Calculated properties

Compound, Space group, System, Theory, Remark, Result
Rb5YBi4Te2Se8, "R-3m, no. 166", -, r2SCAN+rVV10, -, net magnetic moment 0.00 μB per atom
Mo3Bi, I4/mmm, -, r2SCAN+rVV10, -, density 10.47 g/cm³; energy above competing phases 37 meV/atom; cohesive energy 5.10 eV/atom; states at Fermi level 0.53 per eV per atom
GeSi2, "P-3m1, no. 164", -, HSE06, -, theoretical band gap 1.11 eV
PdNiGe, "P4/nmm, no. 129", uniaxially strained by +0.5% along [110], PET-OMat-S (machine-learned potential), -, lowest optical phonon at the zone centre (negative if imaginary) 91.75 cm⁻¹
NiPSe3 (130) surface, "C2/m, no. 12", "terminated by 2 Se over Se, from the bulk band edges", HSE06, -, surface electron affinity 3.80 eV
MnPdPt2O6, "Cccm, no. 66", -, r2SCAN+U, -, largest atomic moment 3.31 μB; magnetisation 0.35 T; size of the spin polarisation at Fermi level 81 %; lead of parallel spins over the best other order 22 meV per magnetic atom
Sc5MoN6, "C2/m, no. 12", -, r2SCAN, -, density 5.06 g/cm³; energy above competing phases 9 meV/atom; cohesive energy 6.45 eV/atom; states at Fermi level 0.12 per eV per atom
frohbergite (FeTe2), -, substitutional Br on the Te site (BrTe), r2SCAN with HSE06 band edges, -, emission width at 300 K (electron capture at charge +1) 0.19 eV
CaBi2Te4, "R-3m, no. 166", holes, r2SCAN with spin–orbit coupling, "The undoped crystal's own electrons and holes change the coefficient by 10 μV/K or more up to 10¹⁸ per cm³ at 300 K, up to 10¹⁹ at 600 K and up to 10²⁰ at 900 K, and the second set's often at heavier doping and lower temperature too. Those values, of which some even have their sign reversed, hang on the gap, and on giving electrons and holes the same relaxation time. r2SCAN usually makes a gap too narrow. HSE06 gives these bands a gap of 0.16 eV", highest power factor over relaxation time (300 K) 3.4 ×10¹⁰ W/(m K² s); highest power factor over relaxation time (600 K) 6.7 ×10¹⁰ W/(m K² s)
AgCuGa2O4, "P-6m2, no. 187", Ga antisite on the Cu site (GaCu), DD-RSH-CAM, further charges may be stable, transition level above valence band (+2/+1) 0.56 eV; transition level below conduction band (+2/+1) 1.72 eV; transition level above valence band (+1/0) 2.05 eV; transition level below conduction band (+1/0) 0.23 eV
KLi6IrO6, "R-3m, no. 166", -, r2SCAN and HSE06, -, strongest infrared line 489 cm-1; strongest infrared line's intensity 5275 km/mol; total infrared intensity 8496 km/mol; highest polar longitudinal frequency 727 cm-1
Sr2MgCu4Ga3, P-4m2, -, r2SCAN, -, "electrons per atom (filled shells, Cu 3d) 9.8; band centre from the Fermi level (filled shells, Cu 3d) -3.16 eV; electrons per atom (filled shells, Ga 4s) 1.5; band centre from the Fermi level (filled shells, Ga 4s) -6.20 eV; electrons per atom (filled shells, Ga 4p) 2.9; band centre from the Fermi level (filled shells, Ga 4p) -2.26 eV"